Q: What does r2SCAN+U+rVV10 give for TiTl2KBr6 [P-1, No. 2]?
A: The V_zz at the K nucleus is 1.36 ×10²¹ V/m², the K quadrupolar asymmetry parameter η_Q is 0.08, the K quadrupolar coupling magnitude is 1.98 MHz, the K NQR frequency ν_NQR (highest line) is 0.993 MHz, the V_zz at the Tl nucleus is 2.97 ×10²¹ V/m² and the Tl quadrupolar asymmetry parameter η_Q is 0.33.

Task: estimate the r2SCAN+rVV10 shifted to the HSE06 gap result for GaRb3Se3 [C2/m, No. 12].
Answer: refractive index in the long-wavelength limit 1.99, optical permittivity ε_opt 3.96, refractive index at a wavelength of 589 nm 2.08, birefringence in the long-wavelength limit 0.086, birefringence Δn at 589 nm 0.105 and Abbe coefficient 14

Q: What does r2SCAN give for Ga4Pt3RhBa2 [P-4m2, No. 115]?
A: The V_zz at the Ba nucleus is -0.86 ×10²¹ V/m², the Ba quadrupolar asymmetry parameter η_Q is 0.36, the Ba quadrupolar coupling magnitude is 4.92 MHz, the Ba NQR frequency ν_NQR (highest line) is 2.51 MHz and the Rh quadrupolar asymmetry parameter η_Q is 0.00.

Q: What does r2SCAN give for ordered ZnTe0.5S0.5 [Cm, No. 8]?
A: The largest component of the Pockels tensor is 3.08 pm/V, the maximum electro-optic figure of merit n³r is 54.6 pm/V and the largest n³r divided by the dielectric constant along the field is 5.54 pm/V.

Q: What does PBEsol give for Au3Nb [P4/mmm, No. 123]?
A: The direction-averaged ρλ is 8.764 10⁻¹⁶ Ω m², the ρλ figure of merit for basal-plane transport is 7.244 10⁻¹⁶ Ω m², the c-axis resistivity–mean free path product is 15.10 10⁻¹⁶ Ω m², the isotropic Poisson ratio (VRH) is 0.380, the aggregate compressional wave velocity V_P is 3.859 km/s and the aggregate shear-wave velocity V_S is 1.700 km/s.

Q: What does r2SCAN+rVV10 shifted to the HSE06 gap give for copper(I) dicyanamide [Cmcm, No. 63]?
A: The direct absorption edge (α = 1 μm⁻¹) is 3.63 eV, the calculated optical absorption onset relative to E_g is 0.23 eV, the direct absorption edge (α = 10 μm⁻¹) is 3.97 eV, the absorption coefficient at 589 nm from direct transitions is 0.00 per μm and the ideal solar cell efficiency for a 0.5 μm thick absorber with direct absorption only is 0.7 %.

Task: estimate the r2SCAN and r2SCAN+rVV10 result for Ga7Te10 [R32, No. 155] (remark: signs depend on the cell's orientation).
Answer: ionic Pockels coefficient r11 0.23 pm/V and ionic Pockels coefficient r41 0.29 pm/V

Task: estimate the r2SCAN result for RuO2H [P21/c, No. 14].
Answer: crystallographic density D_x 6.75 g/cm3, E_hull (compound itself excluded from the hull) 33 meV per atom and cohesive energy per atom 4.61 eV per atom

Q: What does r2SCAN give for ZnRu5Y6 [Cmmm, No. 65]?
A: The mean atomic volume is 19.9 A^3/atom.

Task: estimate the Stillinger-Weber (force field) result for ZnHgS2 [Pmn21] (+0.75% biaxial strain in the (001) plane).
Answer: lowest zone-center optical phonon frequency (negative if imaginary) 29.37 cm^-1

Task: estimate the r2SCAN result for Sr2LaRh [R3m].
Answer: V_zz at the La nucleus -0.02 ×10²¹ V/m², V_zz at the Rh nucleus -2.70 ×10²¹ V/m² and Rh quadrupolar asymmetry parameter η_Q 0.00

Task: estimate the r2SCAN+rVV10 result for formic acid (CH2O2) [Pna21].
Answer: convex hull distance ΔE_hull 119 meV per atom, cohesive energy per atom 4.55 eV per atom and crystallographic density D_x 1.69 g/cm3